B<sub>2</sub>O<sub>6</sub>SnTi [R-3], -1.6% biaxial strain in the (11-20) plane | r2SCAN meta-GGA | calculated bandgap energy 2.01 eV
C<sub>8</sub>H<sub>12</sub>CuN<sub>6</sub>O<sub>8</sub> [P2<sub>1</sub>/c] | HSE06 hybrid DFT | largest magnitude of the magnetisation integrated over one Cu-centred atomic sphere 0.76 Bohr magnetons
Al<sub>2</sub>Ni<sub>9</sub>Ru [P4/mmm] | r2SCAN meta-GGA | 3d orbital population per Ni atom (occupied states) 8.8 | barycentre of the filled part of the Ni 3d band referenced to the Fermi energy -2.25 eV | 4d orbital population per Ru atom (occupied states) 7.3 | barycentre of the filled part of the Ru 4d band referenced to the Fermi energy -3.39 eV | 3p orbital population per Al atom (occupied states) 2.5 | barycentre of the filled part of the Al 3p band referenced to the Fermi energy -4.39 eV
AsO<sub>6</sub>SrV [P-31c], mobile holes (h⁺) | HSE06 with spin–orbit coupling (remark: The holes are so heavy that they may hop rather than move in bands, which the calculation assumes) | S (900 K, doping 1e+18 cm⁻³) 894 μV K⁻¹ | S (900 K, doping 1e+19 cm⁻³) 696 μV K⁻¹ | S (900 K, doping 1e+20 cm⁻³) 498 μV K⁻¹ | S (900 K, doping 1e+21 cm⁻³) 300 μV K⁻¹
Au on Si(001) | r2SCAN meta-GGA | areal energy density of the interface 0.43 J/m²
InPdSn [Fmmm], (111) face | r2SCAN meta-GGA | surface energy 0.68 J/m²
Al<sub>3</sub>Fe<sub>4</sub>Ge [P4/mmm] | r²SCAN+DMFT at 600 K with a fixed double counting | resistivity change with the assumed scattering rate scaled by 0.1 69 %
AlCu<sub>6</sub>Ge [Pmm2] | r²SCAN, for the best-conducting or the mean polarisation | lowest plasmon energy for the most conductive or the average polarisation 16.89 eV
CuRh<sub>2</sub>Zn [P4/mmm] | r2SCAN meta-GGA | Curie temperature T<sub>C</sub> 184 K | T<sub>MF</sub> 230 K | asymptotic Curie temperature 230 K | spin wave (SW) bandwidth W<sub>SW</sub> 376 meV
Rb2PbMgF6 [Fm-3m] | r2SCAN meta-GGA | conduction-band effective mass 1.50 m_e
AsOYZn [P4/nmm], Y antisite on the Zn site | r²SCAN with HSE06 band edges | transition level ε(+/−) measured from the VBM 1.18 eV | transition level ε(+/−) measured down from the CBM 0.61 eV | transition level ε(−/2−) measured from the VBM 1.60 eV | transition level ε(−/2−) measured down from the CBM 0.20 eV | transition level ε(2−/3−) measured from the VBM 1.66 eV | transition level ε(2−/3−) measured down from the CBM 0.14 eV
InLa<sub>4</sub>S<sub>9</sub>Sb [P4<sub>1</sub>2<sub>1</sub>2], on the r2SCAN structure | r²SCANh | calculated smallest direct band-gap energy E<sub>g</sub>,dir 3.26 eV; vs lab value: optical gap 2.07 eV